DFT results

formula; space group; functional; result
ordered MgS₀.₅Se₀.₅; R3̄m; PET-OMat-S (machine-learned potential); "unit-cell volume (hexagonal axes) 232.0 Å³; number of atoms in the cell 12; volume per atom 19.33 Å³"
titanium tin oxide Ti₃Sn₇O₂₀; Cmmm; r²SCAN; unit-cell volume (60 atoms) 696.0 Å³